Crystal, Symmetry, Functional, "Unit cell volume (hexagonal axes, 33 atoms) [Å³]"
Ga3O3(PO4), R3m, DFT (r2SCAN), 364.7